Computed values

Y8RhCu2 (C2/m)
functional: r²SCAN
mean Bader basin volume (Y): 21.4 Å³
mean Bader basin volume (Rh): 43.1 Å³
mean Bader basin volume (Cu): 35.3 Å³

Ca3Pt4Al7 (C2/m)
functional: r²SCAN
mean Bader basin volume (Ca): 12.9 Å³
mean Bader basin volume (Pt): 36.0 Å³
mean Bader basin volume (Al): 10.8 Å³

Y3RhPd2In3 (P-62m)
functional: r²SCAN
mean Bader basin volume (Y): 16.0 Å³
mean Bader basin volume (Rh): 22.8 Å³
mean Bader basin volume (Pd): 27.0 Å³
mean Bader basin volume (In): 23.2 Å³

Zr2Pd4ZnAl (P-3m1)
functional: r²SCAN
mean Bader basin volume (Zr): 14.2 Å³
mean Bader basin volume (Pd): 21.3 Å³
mean Bader basin volume (Zn): 13.8 Å³
mean Bader basin volume (Al): 8.6 Å³

Ba2MgAg3Bi4 (P-4m2)
functional: r2SCAN+rVV10
mean Bader basin volume (Ba): 29.6 Å³
mean Bader basin volume (Mg): 8.4 Å³
mean Bader basin volume (Ag): 24.6 Å³
mean Bader basin volume (Bi): 38.1 Å³

La3Ni8Ag (R3m)
functional: r²SCAN
mean Bader basin volume (La): 18.9 Å³
mean Bader basin volume (Ni): 13.8 Å³
mean Bader basin volume (Ag): 17.8 Å³

Zr2Nb4In3C3 (C2/c)
functional: r²SCAN
mean Bader basin volume (Zr): 13.9 Å³
mean Bader basin volume (Nb): 14.9 Å³
mean Bader basin volume (In): 24.6 Å³
mean Bader basin volume (C): 12.4 Å³

BaPbI4 (C2/m)
functional: r2SCAN+rVV10
mean Bader basin volume (Ba): 29.4 Å³
mean Bader basin volume (Pb): 27.4 Å³
mean Bader basin volume (I): 54.8 Å³